crystal; space group; functional; magnetic moment [μB per atom]
C12H12Br2MnN4O2; C2/c; r2SCAN+rVV10; 0.00
NpPdHg₂O₆; C2/m, monoclinic; r2SCAN+U; 0.00